DFT results

Crystal & Space group & Method & Amount by which the random phase approximation underestimates the cohesive energy [eV atom⁻¹] \\
\hline
rhombohedral Be2AlF7 & R-3, No. 148 & derived from diffusion Monte Carlo on cohesion (with LDA's fixed nodes) and from the RPA on formation and cohesion (on r²SCAN's orbitals) & 0.25 \\